| Formula | Symmetry | System | Functional | Remark | Result |
|---|---|---|---|---|---|
| Heusler FeCo2Ga | - | - | SCAN+rVV10 | - | density of states within about 0.2 eV of the Fermi level 0.320 states/eV per atom; mean Fermi velocity 5.614 10⁵ m/s; spin polarisation near the Fermi level 21.18 %; largest spin moment on one atom 2.878 μB |
| Sc4FeSeS2 | P2/m | - | HSE06 | - | density of states within about 0.2 eV of the Fermi level 0.068 states/eV per atom |
| Mn3IrSi (manganese iridium silicide) | #198 | (110) facet, 8.8 Å thick film | PBEsol | doubtful | density of states within about 0.2 eV of the Fermi level 0.929 states/eV per atom; spin polarisation near the Fermi level -1.17 %; largest spin moment on one atom 3.024 μB |
| Ti2N2Se | #164 | - | LAK | - | density of states within about 0.2 eV of the Fermi level 0.099 states/eV per atom |